Simulation summary

[PET-OMat-S (machine-learned potential)] Ba3SrPb2S8 [C2]: unit cell volume = 872.0 Å³, number of formula units Z = 2
[PBEsol] VWN2 [Imm2]: unit cell volume (Z = 2) = 74.12 Å³
[LAK] Sr3P2 [P-3m1]: volume of the unit cell = 161.8 Å³, number of formula units Z = 1, volume per atom = 32.37 Å³
[r2SCAN] MnPd2Al4 [C2/m]: cell volume V = 215.0 Å³, number of atoms in the cell = 14
[CHGNet 0.3.0 (machine-learned potential)] PbHgMg₄Se₄Te₂ [#8]: unit-cell volume (Z = 2) = 748.3 Å³
[HSE12s] Hf2ZrN [C2]: conventional cell volume (16 atoms) = 283.2 Å³
[PET-OMat-S (machine-learned potential)] CoTa2O6 [P42/mnm]: cell volume = 212.3 Å³, number of atoms in the cell = 18
[vdW-DF2] LiPd₃Pt₂ [#123]: unit cell volume = 97.83 Å³, number of atoms in the cell = 6
[r2SCAN] In2AlN2 [P42/mmc]: conventional cell volume (10 atoms) = 182.1 Å³
[PBE] AuFeNdSi₃ [#187]: cell volume V (Z = 1) = 99.02 Å³
[PBEsol] Ni₃Pd₃Co₂ [#47]: unit cell volume (Z = 1) = 97.01 Å³
[PET-OMAD-S (machine-learned potential)] Mo₃Ti₃Si₅ [#8]: unit-cell volume = 326.7 Å³, number of formula units Z = 2, volume per atom = 14.85 Å³
[SevenNet-l3i5 (machine-learned potential)] OsK₂Cl₅Br [#107]: cell volume V = 517.4 Å³, number of formula units Z = 2
[r2SCAN] Cd₂PdLa [#63]: unit cell volume = 371.7 Å³, number of formula units Z = 4, volume per atom = 23.23 Å³
[MACE-MPA-0 (machine-learned potential)] SnScIO₆ [#149]: cell volume V = 114.7 Å³, number of atoms in the cell = 9, volume per atom = 12.74 Å³
[LDA] SnCu₂Ca₂ [#65] (remark: doubtful: it relaxed to a cell whose proportions differ from the given one's by over 8%): conventional cell volume (10 atoms) = 209.8 Å³